DFT results

r²SCAN gives the (100) surface of Gd₂RuB₆ in Pbam (top layer Gd (out of GdB), then B and GdB) a work function of 2.98 eV.
HISS predicts that the (101̄0) surface of Zr₃NiCu₂Al₃ in P6̄2m (22.5 Å thick film) has a work function of 3.26 eV.
LDA gives the (110) surface of MgTaRuIr in F-43m (11.0 Å film) a work function of 4.35 eV.
r²SCAN predicts that the (151) surface of TiGaSi in Cmcm has a work function of 4.11 eV.
HSE06 predicts that the (100) surface of Fe₅B₂ in Cmmm (5.8 Å thick film) has a work function of 4.07 eV.
r²SCAN gives the (101̄0) surface of Zr₅Sn₃P in P6₃/mcm a work function of 4.32 eV.
r²SCAN predicts that the (101̄0) surface of Y₃As₂P in P3̄m1 (top layer Y (out of YAs), then As (out of YAs) and YP) has a work function of 2.33 eV.
r²SCAN gives the (001) surface of YbSe2 in P4/nmm (ending in Se over Yb) a work function of 5.96 eV.
r²SCAN+D3(BJ) predicts that the (110) surface of MgLa₂Y in P4mm (10.4 Å thick film) has a work function of 3.04 eV.
r²SCAN gives the (112̄0) surface of Co₃NiCu₂ in P6̄m2 (6.2 Å thick film) a work function of 4.44 eV.
r²SCAN gives the (11-22) surface of ThNb3O6 in P6322 a work function of 3.25 eV.
HSE06 predicts that the (100) surface of Y2Sc2Ge2N in I4/mmm (6.4 Å film) has a work function of 3.41 eV.